Simulation summary

chalcopyrite MgSiP2 by r²SCAN -> isochoric heat capacity C_V at T = 50 K 12.4 J/(mol K), isochoric heat capacity C_V at T = 100 K 35.2 J/(mol K), isochoric heat capacity C_V at T = 200 K 68.0 J/(mol K), isochoric heat capacity C_V at T = 298 K 82.8 J/(mol K), isochoric heat capacity C_V at T = 600 K 94.8 J/(mol K), isochoric heat capacity C_V at T = 1000 K 98.0 J/(mol K)
tetragonal MnCuAs by r²SCAN -> isochoric heat capacity C_V at T = 50 K 26.4 J/(mol K), isochoric heat capacity C_V at T = 100 K 53.1 J/(mol K), isochoric heat capacity C_V at T = 200 K 68.1 J/(mol K), isochoric heat capacity C_V at T = 298 K 71.7 J/(mol K), isochoric heat capacity C_V at T = 600 K 74.1 J/(mol K), isochoric heat capacity C_V at T = 1000 K 74.4 J/(mol K)
CoP3 (Im-3, no. 204) by r²SCAN -> isochoric heat capacity C_V at T = 50 K 4.0 J/(mol K), isochoric heat capacity C_V at T = 100 K 24.0 J/(mol K), isochoric heat capacity C_V at T = 200 K 62.4 J/(mol K), isochoric heat capacity C_V at T = 298 K 79.6 J/(mol K), isochoric heat capacity C_V at T = 600 K 94.0 J/(mol K), isochoric heat capacity C_V at T = 1000 K 97.6 J/(mol K)
CrO2F2 (P21/c) by r²SCAN+rVV10 -> isochoric heat capacity C_V at T = 50 K 20.5 J/(mol K), isochoric heat capacity C_V at T = 100 K 44.5 J/(mol K), isochoric heat capacity C_V at T = 200 K 75.0 J/(mol K), isochoric heat capacity C_V at T = 298 K 91.0 J/(mol K), isochoric heat capacity C_V at T = 600 K 112.0 J/(mol K), isochoric heat capacity C_V at T = 1000 K 119.5 J/(mol K)
Ag2CdSiTe2Se2 (Fmm2, no. 42) by r²SCAN+rVV10 -> isochoric heat capacity C_V at T = 50 K 92.8 J/(mol K), isochoric heat capacity C_V at T = 100 K 144.8 J/(mol K), isochoric heat capacity C_V at T = 200 K 179.2 J/(mol K), isochoric heat capacity C_V at T = 298 K 189.6 J/(mol K), isochoric heat capacity C_V at T = 600 K 196.8 J/(mol K), isochoric heat capacity C_V at T = 1000 K 198.4 J/(mol K)
HfTa(PO4)3 (R3c, no. 161) by r²SCAN -> isochoric heat capacity C_V at T = 50 K 49 J/(mol K), isochoric heat capacity C_V at T = 100 K 117 J/(mol K), isochoric heat capacity C_V at T = 200 K 212 J/(mol K), isochoric heat capacity C_V at T = 298 K 274 J/(mol K), isochoric heat capacity C_V at T = 600 K 364 J/(mol K), isochoric heat capacity C_V at T = 1000 K 398 J/(mol K)
MgPt3O6 (Cmmm, no. 65) by r²SCAN -> isochoric heat capacity C_V at T = 50 K 24 J/(mol K), isochoric heat capacity C_V at T = 100 K 67 J/(mol K), isochoric heat capacity C_V at T = 200 K 136 J/(mol K), isochoric heat capacity C_V at T = 298 K 179 J/(mol K), isochoric heat capacity C_V at T = 600 K 227 J/(mol K), isochoric heat capacity C_V at T = 1000 K 241 J/(mol K)
Ba3ZrNb2O9 (P-3m1, no. 164) by r²SCAN -> isochoric heat capacity C_V at T = 50 K 57 J/(mol K), isochoric heat capacity C_V at T = 100 K 144 J/(mol K), isochoric heat capacity C_V at T = 200 K 256 J/(mol K), isochoric heat capacity C_V at T = 298 K 309 J/(mol K), isochoric heat capacity C_V at T = 600 K 356 J/(mol K), isochoric heat capacity C_V at T = 1000 K 368 J/(mol K)
PdAlCr4S8 (I-4m2, no. 119) by r²SCAN -> isochoric heat capacity C_V at T = 50 K 46 J/(mol K), isochoric heat capacity C_V at T = 100 K 143 J/(mol K), isochoric heat capacity C_V at T = 200 K 262 J/(mol K), isochoric heat capacity C_V at T = 298 K 304 J/(mol K), isochoric heat capacity C_V at T = 600 K 337 J/(mol K), isochoric heat capacity C_V at T = 1000 K 344 J/(mol K)
TiVF6 (R-3, no. 148) by r²SCAN+U -> isochoric heat capacity C_V at T = 50 K 28.0 J/(mol K), isochoric heat capacity C_V at T = 100 K 76.8 J/(mol K), isochoric heat capacity C_V at T = 200 K 136.0 J/(mol K), isochoric heat capacity C_V at T = 298 K 164.0 J/(mol K), isochoric heat capacity C_V at T = 600 K 188.8 J/(mol K), isochoric heat capacity C_V at T = 1000 K 196.0 J/(mol K)
PbInBr3 (P2_1/m, no. 11) by r²SCAN+rVV10 -> isochoric heat capacity C_V at T = 50 K 89.5 J/(mol K), isochoric heat capacity C_V at T = 100 K 113.5 J/(mol K), isochoric heat capacity C_V at T = 200 K 121.5 J/(mol K), isochoric heat capacity C_V at T = 298 K 123.5 J/(mol K), isochoric heat capacity C_V at T = 600 K 124.5 J/(mol K), isochoric heat capacity C_V at T = 1000 K 124.5 J/(mol K)
SrYAgTe3 (P2_1/m, no. 11) by r²SCAN+rVV10 -> isochoric heat capacity C_V at T = 50 K 79.8 J/(mol K), isochoric heat capacity C_V at T = 100 K 124.2 J/(mol K), isochoric heat capacity C_V at T = 200 K 142.2 J/(mol K), isochoric heat capacity C_V at T = 298 K 146.4 J/(mol K), isochoric heat capacity C_V at T = 600 K 148.8 J/(mol K), isochoric heat capacity C_V at T = 1000 K 149.4 J/(mol K)
Lu3ScO6 (R-3, no. 148) by r²SCAN -> isochoric heat capacity C_V at T = 50 K 32 J/(mol K), isochoric heat capacity C_V at T = 100 K 81 J/(mol K), isochoric heat capacity C_V at T = 200 K 159 J/(mol K), isochoric heat capacity C_V at T = 298 K 198 J/(mol K), isochoric heat capacity C_V at T = 600 K 234 J/(mol K), isochoric heat capacity C_V at T = 1000 K 244 J/(mol K)
L21 Co2MnSi by r²SCAN -> isochoric heat capacity C_V at T = 50 K 7.2 J/(mol K), isochoric heat capacity C_V at T = 100 K 36.8 J/(mol K), isochoric heat capacity C_V at T = 200 K 74.4 J/(mol K), isochoric heat capacity C_V at T = 298 K 86.8 J/(mol K), isochoric heat capacity C_V at T = 600 K 96.4 J/(mol K), isochoric heat capacity C_V at T = 1000 K 98.4 J/(mol K)
CsAlO2 (Fd-3m, no. 227) by r²SCAN -> isochoric heat capacity C_V at T = 50 K 24.4 J/(mol K), isochoric heat capacity C_V at T = 100 K 42.8 J/(mol K), isochoric heat capacity C_V at T = 200 K 64.0 J/(mol K), isochoric heat capacity C_V at T = 298 K 76.0 J/(mol K), isochoric heat capacity C_V at T = 600 K 91.2 J/(mol K), isochoric heat capacity C_V at T = 1000 K 96.4 J/(mol K)
Rb2CO3 (P2_1/c, no. 14) by r²SCAN -> isochoric heat capacity C_V at T = 50 K 48.6 J/(mol K), isochoric heat capacity C_V at T = 100 K 79.8 J/(mol K), isochoric heat capacity C_V at T = 200 K 97.8 J/(mol K), isochoric heat capacity C_V at T = 298 K 108.6 J/(mol K), isochoric heat capacity C_V at T = 600 K 130.2 J/(mol K), isochoric heat capacity C_V at T = 1000 K 141.0 J/(mol K); vs experiment: heat capacity 28.4 cal/(mol K) (291 to 320 K, mean over range)
K2Ge(IO3)6 (R-3, no. 148) by r²SCAN -> isochoric heat capacity C_V at T = 50 K 127 J/(mol K), isochoric heat capacity C_V at T = 100 K 270 J/(mol K), isochoric heat capacity C_V at T = 200 K 435 J/(mol K), isochoric heat capacity C_V at T = 298 K 524 J/(mol K), isochoric heat capacity C_V at T = 600 K 624 J/(mol K), isochoric heat capacity C_V at T = 1000 K 653 J/(mol K)
AgAuF4 (Fddd) by r²SCAN -> isochoric heat capacity C_V at T = 50 K 46.8 J/(mol K), isochoric heat capacity C_V at T = 100 K 81.6 J/(mol K), isochoric heat capacity C_V at T = 200 K 115.2 J/(mol K), isochoric heat capacity C_V at T = 298 K 130.2 J/(mol K), isochoric heat capacity C_V at T = 600 K 144.0 J/(mol K), isochoric heat capacity C_V at T = 1000 K 147.6 J/(mol K)
K2BeO2 (P2_1/c, no. 14) by r²SCAN -> isochoric heat capacity C_V at T = 50 K 27.0 J/(mol K), isochoric heat capacity C_V at T = 100 K 57.5 J/(mol K), isochoric heat capacity C_V at T = 200 K 83.0 J/(mol K), isochoric heat capacity C_V at T = 298 K 96.5 J/(mol K), isochoric heat capacity C_V at T = 600 K 114.0 J/(mol K), isochoric heat capacity C_V at T = 1000 K 120.5 J/(mol K)
BiGaTe (Pm, no. 6) by r²SCAN+rVV10 -> isochoric heat capacity C_V at T = 50 K 37.5 J/(mol K), isochoric heat capacity C_V at T = 100 K 58.5 J/(mol K), isochoric heat capacity C_V at T = 200 K 69.9 J/(mol K), isochoric heat capacity C_V at T = 298 K 72.6 J/(mol K), isochoric heat capacity C_V at T = 600 K 74.1 J/(mol K), isochoric heat capacity C_V at T = 1000 K 74.7 J/(mol K)
NaSrP3O9 (P-1) by r²SCAN -> isochoric heat capacity C_V at T = 50 K 42 J/(mol K), isochoric heat capacity C_V at T = 100 K 104 J/(mol K), isochoric heat capacity C_V at T = 200 K 181 J/(mol K), isochoric heat capacity C_V at T = 298 K 228 J/(mol K), isochoric heat capacity C_V at T = 600 K 300 J/(mol K), isochoric heat capacity C_V at T = 1000 K 328 J/(mol K)
Fe2In2O7 (Fd-3m) by r²SCAN+U -> isochoric heat capacity C_V at T = 50 K 43 J/(mol K), isochoric heat capacity C_V at T = 100 K 101 J/(mol K), isochoric heat capacity C_V at T = 200 K 183 J/(mol K), isochoric heat capacity C_V at T = 298 K 222 J/(mol K), isochoric heat capacity C_V at T = 600 K 258 J/(mol K), isochoric heat capacity C_V at T = 1000 K 268 J/(mol K)
Cs2Mn3Se4 (Ibam) by r²SCAN+rVV10 -> isochoric heat capacity C_V at T = 50 K 101.7 J/(mol K), isochoric heat capacity C_V at T = 100 K 166.5 J/(mol K), isochoric heat capacity C_V at T = 200 K 206.1 J/(mol K), isochoric heat capacity C_V at T = 298 K 216.0 J/(mol K), isochoric heat capacity C_V at T = 600 K 222.3 J/(mol K), isochoric heat capacity C_V at T = 1000 K 224.1 J/(mol K)
zincblende BePo by r²SCAN -> isochoric heat capacity C_V at T = 50 K 16.8 J/(mol K), isochoric heat capacity C_V at T = 100 K 24.8 J/(mol K), isochoric heat capacity C_V at T = 200 K 36.6 J/(mol K), isochoric heat capacity C_V at T = 298 K 42.6 J/(mol K), isochoric heat capacity C_V at T = 600 K 47.8 J/(mol K), isochoric heat capacity C_V at T = 1000 K 49.2 J/(mol K)
Zn2MnTeO6 (C2/c, no. 15) by r²SCAN+U -> isochoric heat capacity C_V at T = 50 K 30 J/(mol K), isochoric heat capacity C_V at T = 100 K 80 J/(mol K), isochoric heat capacity C_V at T = 200 K 151 J/(mol K), isochoric heat capacity C_V at T = 298 K 191 J/(mol K), isochoric heat capacity C_V at T = 600 K 231 J/(mol K), isochoric heat capacity C_V at T = 1000 K 242 J/(mol K)
CaAl2SiN4 (Pmn2_1, no. 31) by r²SCAN -> isochoric heat capacity C_V at T = 50 K 6.4 J/(mol K), isochoric heat capacity C_V at T = 100 K 31.2 J/(mol K), isochoric heat capacity C_V at T = 200 K 86.4 J/(mol K), isochoric heat capacity C_V at T = 298 K 125.6 J/(mol K), isochoric heat capacity C_V at T = 600 K 174.4 J/(mol K), isochoric heat capacity C_V at T = 1000 K 189.6 J/(mol K)
Fe3Ni4 (Immm, no. 71) by r²SCAN -> isochoric heat capacity C_V at T = 50 K 26.6 J/(mol K), isochoric heat capacity C_V at T = 100 K 91.0 J/(mol K), isochoric heat capacity C_V at T = 200 K 145.6 J/(mol K), isochoric heat capacity C_V at T = 298 K 160.3 J/(mol K), isochoric heat capacity C_V at T = 600 K 170.8 J/(mol K), isochoric heat capacity C_V at T = 1000 K 173.6 J/(mol K)
BaTaO3 (Pm-3m, no. 221) by r²SCAN -> isochoric heat capacity C_V at T = 50 K 20.0 J/(mol K), isochoric heat capacity C_V at T = 100 K 47.5 J/(mol K), isochoric heat capacity C_V at T = 200 K 83.5 J/(mol K), isochoric heat capacity C_V at T = 298 K 101.5 J/(mol K), isochoric heat capacity C_V at T = 600 K 118.0 J/(mol K), isochoric heat capacity C_V at T = 1000 K 122.0 J/(mol K)
Ti5GaSb2 (I4/mcm, no. 140) by r²SCAN -> isochoric heat capacity C_V at T = 50 K 40.0 J/(mol K), isochoric heat capacity C_V at T = 100 K 110.4 J/(mol K), isochoric heat capacity C_V at T = 200 K 168.8 J/(mol K), isochoric heat capacity C_V at T = 298 K 184.8 J/(mol K), isochoric heat capacity C_V at T = 600 K 196.0 J/(mol K), isochoric heat capacity C_V at T = 1000 K 198.4 J/(mol K)
pyrochlore Dy2Ru2O7 by r²SCAN -> isochoric heat capacity C_V at T = 50 K 33 J/(mol K), isochoric heat capacity C_V at T = 100 K 86 J/(mol K), isochoric heat capacity C_V at T = 200 K 167 J/(mol K), isochoric heat capacity C_V at T = 298 K 212 J/(mol K), isochoric heat capacity C_V at T = 600 K 255 J/(mol K), isochoric heat capacity C_V at T = 1000 K 267 J/(mol K)
cubic Laves phase TaCr2 by r²SCAN -> isochoric heat capacity C_V at T = 50 K 13.2 J/(mol K), isochoric heat capacity C_V at T = 100 K 38.1 J/(mol K), isochoric heat capacity C_V at T = 200 K 61.2 J/(mol K), isochoric heat capacity C_V at T = 298 K 68.1 J/(mol K), isochoric heat capacity C_V at T = 600 K 73.2 J/(mol K), isochoric heat capacity C_V at T = 1000 K 74.1 J/(mol K); vs experiment: TaCr2 (phase not stated): heat capacity 17.34 cal/(mol K) (298 K)
LiBaSb (P63/mmc) by r²SCAN+rVV10 -> isochoric heat capacity C_V at T = 50 K 33.3 J/(mol K), isochoric heat capacity C_V at T = 100 K 51.3 J/(mol K), isochoric heat capacity C_V at T = 200 K 65.7 J/(mol K), isochoric heat capacity C_V at T = 298 K 70.2 J/(mol K), isochoric heat capacity C_V at T = 600 K 73.5 J/(mol K), isochoric heat capacity C_V at T = 1000 K 74.4 J/(mol K)